r²SCAN run on titanium manganese antimonide (Ti5MnSb3) (P6_3/mcm), (10-10) face finished: surface energy = 1.08 J/m2
r²SCAN run on (001)-oriented intermetallic Er5Au2Bi surface (I4/mcm), top layer a half-occupied layer of Bi, then 2 Er finished: surface energy = 0.87 J/m2
r²SCAN run on (100)-oriented intermetallic PdCu3 surface (I4/mmm), slab thickness = 3.7 Å finished: surface energy = 1.75 J/m2
r2SCAN+rVV10 run on barium copper arsenide (Ba3Cu2As4) (C2/m), (20-1) face, top layer BaAs, then As finished: surface energy = 0.75 J/m2
r²SCAN run on tungsten nickel boride (W3NiB3) (Cmcm), (113) face, nonmagnetic calculation finished: surface energy = 2.99 J/m2
PBEsol run on (001)-oriented intermetallic Ta11Ru6Hg2 surface (P4/nmm) finished: surface energy = 0.44 J/m2
r²SCAN run on (121)-oriented intermetallic Ti2Zn3 surface (P4/m) finished: surface energy = 1.65 J/m2
PBEsol run on (301)-oriented intermetallic Ta24Os5Ir3 surface (Im-3) finished: surface energy = 3.29 J/m2
r²SCAN run on (12-32)-oriented intermetallic Ag3Al surface (R3) finished: surface energy = 1.16 J/m2
r²SCAN run on yttrium hafnium nitride (YHf2N3) (P-3m1), (10-11) face, top layer a half-occupied layer of Y, then N finished: surface energy = 1.99 J/m2
r2SCAN+D4 run on (100)-oriented intermetallic Ag4Al surface (I4/m), slab thickness = 9.5 Å finished: surface energy = 1.40 J/m2
r²SCAN run on palladium telluride (Pd5Te2) (C2/m), (20-1) face finished: surface energy = 0.57 J/m2